## delafossite AgCrO2
DFT (PBEsol) results
cell volume (hexagonal axes): 140.7 Å³
number of atoms in the cell: 12
volume per atom: 11.73 Å³

## Ca4Al2(CO3)(OH)12·5H2O [P1]
r2SCAN+rVV10 results
unit-cell volume (49 atoms): 414.0 Å³

## Ba2CoIn [R3m]
BEEF-vdW results
unit-cell volume (hexagonal axes): 484.9 Å³
number of formula units Z: 3
volume per atom: 40.40 Å³

## fergusonite LuNbO4 [C2/c]
r2SCAN meta-GGA results
unit cell volume (Z = 4): 284.6 Å³
volume per atom: 11.86 Å³

## Ni3Sn-type Sc3In
r2SCAN meta-GGA results
unit cell volume: 185.1 Å³
number of atoms in the cell: 8

## TiWCrCo3SnGe2 [Pmn21]
r2SCAN meta-GGA results
conventional cell volume: 272.9 Å³
number of atoms in the cell: 18

## MgHf3Fe8 [R3m]
DFT (PBEsol) results
unit cell volume (hexagonal axes): 479.5 Å³
number of formula units Z: 3
volume per atom: 13.32 Å³

## Ba3AmRu2O9 [P63/mmc]
r2SCAN meta-GGA results
unit cell volume (30 atoms): 445.8 Å³
volume per atom: 14.86 Å³

## Sc2Co5P3 [Cmc21]
r2SCAN meta-GGA results
conventional cell volume: 492.0 Å³
number of formula units Z: 4

## Tl3CuNb2Se12 [P21/c]
SCAN results
unit-cell volume: 1965 Å³
number of formula units Z: 4
volume per atom: 27.29 Å³

## KAgO2 [C2/m]
HSE06 hybrid DFT results
unit cell volume (8 atoms): 133.6 Å³

## Tc3N [P63/mmc]
r2SCAN meta-GGA results
unit cell volume: 95.52 Å³
number of atoms in the cell: 8

## UO3 [P4/mbm]
HSE06 hybrid DFT results
unit cell volume (8 atoms): 145.6 Å³
volume per atom: 18.20 Å³

## LaCuAl3 [I4mm]
r2SCAN meta-GGA results
cell volume: 196.0 Å³
number of formula units Z: 2
volume per atom: 19.60 Å³

## TiPdNiGa [F-43m]
DFT (PBEsol) results
unit-cell volume (Z = 4): 217.6 Å³

## Mg3BeAl4Si4C9 [Cmcm]
r2SCAN meta-GGA results
volume of the conventional unit cell: 882.0 Å³
number of formula units Z: 4